First-principles data

* orthorhombic CdSn2S3 (space group Cmmm), Cmmm order: rVV10 near-Fermi-level density of states (DOS, window half-width ≈ 0.4 eV) 0.147 states/eV per atom
* Ti4C3Bi (space group P63/mmc), As substituting for Bi, 12.5% As: DFT-LDA near-Fermi-level density of states (DOS, window half-width ≈ 0.4 eV) 0.462 states/eV per atom
* monoclinic Cu11Co (space group C2/m), +1.5% biaxial strain in the (010) plane: r²SCAN near-Fermi-level density of states (DOS, window half-width ≈ 0.4 eV) 0.335 states/eV per atom, spin polarization near the Fermi level -14.57 %, largest single-site spin moment (m_max) 1.903 μB, half-trace of the in-plane stress tensor (compression negative) 4.183 GPa
* Au2GeSb (space group R-3m): r²SCAN near-Fermi-level density of states (DOS, window half-width ≈ 0.4 eV) 0.435 states/eV per atom